Ta4GeC3 (space group P-43m)
functional: PET-OMat-S (machine-learned potential)
cell volume V: 131.0 Å³
number of atoms in the cell: 8
volume per atom: 16.37 Å³

MnBe3 (space group P4/mmm)
functional: r2SCAN meta-GGA
cell volume V: 34.64 Å³
number of formula units Z: 1

trigonal IrRh2 (space group P-3m1, trigonal)
functional: DFT (PBEsol)
cell volume V (Z = 1): 41.05 Å³

triclinic CdGe2O5 (space group P-1, triclinic)
functional: HSE06 hybrid DFT
cell volume V (Z = 2): 181.1 Å³

β-lithium gallium oxide
functional: HSE06 hybrid DFT
cell volume V: 172.5 Å³
number of formula units Z: 4

monoclinic Ga4Al4N5P3 (space group Pm, monoclinic)
functional: DFT (PBE)
cell volume V (Z = 1): 229.9 Å³

wurtzite zinc(II) sulfide
functional: PBE+D3(BJ)
cell volume V: 79.40 Å³
number of atoms in the cell: 4
volume per atom: 19.85 Å³

orthorhombic V3O4F2 (space group Pmn2_1, orthorhombic)
functional: r2SCAN+U
cell volume V: 189.7 Å³
number of formula units Z: 2

monoclinic K2Pd2PaS4 (space group C2/m, monoclinic)
functional: r2SCAN meta-GGA
cell volume V (Z = 2): 413.1 Å³

type-II clathrate Na3Si17
functional: r2SCAN+D4
cell volume V: 3171 Å³
number of atoms in the cell: 160

CuAgZnGeSe4 (space group C2)
functional: PET-OMat-S (machine-learned potential)
cell volume V (16 atoms): 385.6 Å³

NiMnMoO6 (space group P312)
functional: r2SCAN+U
cell volume V (9 atoms): 92.43 Å³
volume per atom: 10.27 Å³